{"formula": "NiGeS", "sg": "No. 146", "xc": "r2SCAN", "magnetic moment per formula unit [μB]": 0.00}